Calculated properties

cubic CdSe (100) covered by cubic TiN (100) was studied in r2SCAN+rVV10 (remark: this method failed a lab check: work of separation), where its work of separation W_sep equals 0.84 J m-2.
Within r2SCAN+rVV10, RuAg₃Cl₈ [R3̄m] is found to have a distance between the nearest ruthenium and chlorine atoms of 2.33 angstrom and a distance between the nearest silver and chlorine atoms of 2.50 angstrom.
Within DFT-r2SCAN, CePbBa₂O₆ [P2₁/c] is found to have a number of 5d electrons per cerium atom in filled states of 1.6, a band center ε_5d − E_VBM of occupied Ce states of -2.28 eV, a number of 4f electrons per cerium atom in filled states of 0.9, a band center ε_4f − E_VBM of occupied Ce states of -1.04 eV, a number of 2p electrons per oxygen atom in filled states of 5.0 and a band center ε_2p − E_VBM of occupied O states of -1.42 eV.
NpFr₂O₄ [I4/mmm] was studied in DFT-r2SCAN, where its formation energy relative to the convex hull equals 0.0 meV per atom, its crystallographic density Dx equals 8.26 g/cm3 and its formation energy with SOC equals -2.675 eV per atom.
Within BEEF-vdW, Au₃Ti₂ [P4/nmm] is found to have a total magnetic moment per atom of 0.1 μB/atom.
Within DFT-r2SCAN, CaSb₂O₄ [P4₂/mbc] is found to have an energy separation ΔE to the next valence band of 0.00 eV.
Within DFT-r2SCAN, the (100) facet of Sn₃TiO₈ [Cmmm] is found to have an E_surf of 1.2 J m-2.
perovskite GaYO₃ was studied in DFT-r2SCAN, where its Fröhlich coupling constant αh equals 4.4 and its Fröhlich coupling constant αe equals 1.7.